First-principles data

Cu3GaV4O14 (No. 1) by r2SCAN+U → total magnetic moment per formula unit 2.00 μB
Ti2VO6 (Pnnm) by PBEsol (remark: other calculations of this phase find no net moment) → total magnetic moment per formula unit 1.00 μB
ErNb (No. 187) by revPBE (remark: another spin order may be lower) → total magnetic moment per formula unit 2.63 μB
Fe4Co2IrPt (P4/mmm) by r2SCAN → total magnetic moment per formula unit 18.04 μB
NaCu3S2 (No. 11) by r2SCAN → total magnetic moment per formula unit 0.00 μB
AgMoO2(AsO4) (No. 33) by r2SCAN → total magnetic moment per formula unit 0.00 μB
Rb3AsSe4 (No. 62) by r2SCAN+rVV10 → total magnetic moment per formula unit 0.00 μB
Sn2TeSe (No. 26) by r2SCAN → total magnetic moment per formula unit 0.00 μB
CuGaSi2P4 (No. 121) by r2SCAN → total magnetic moment per formula unit 0.00 μB
Tl2Ag2HgZn3As4Se12 (P1) by r2SCAN → total magnetic moment per formula unit 0.00 μB
LiTi5Te10 (No. 2) by r2SCAN+rVV10 → total magnetic moment per formula unit 0.00 μB
Lu7Y8VO16(O2)8 (No. 8) by r2SCAN (remark: the magnetic order is undecided) → total magnetic moment per formula unit 2.00 μB
Pd5S2 (No. 15) by r2SCAN+rVV10 → total magnetic moment per formula unit 0.00 μB
inverse Heusler Fe2CoSi by LDA → total magnetic moment per formula unit 4.65 μB
TlIn (No. 109) by r2SCAN → total magnetic moment per formula unit 0.00 μB
FeRuSb2O8 (No. 44) by r2SCAN+U → total magnetic moment per formula unit 0.00 μB